CoGaAlO4 (space group P41) | HSE | electronic dielectric constant: 3.63 | refractive index: 1.91 | refractive index anisotropy (Δn): 0.008 | below-bandgap Fresnel reflectance: 0.097 | electronic polarisability: 7.65 Å³ per formula unit
rhombohedral SbAgSe2 (space group R-3m) | GGA-PBEsol | atomic volume: 23 Å³/atom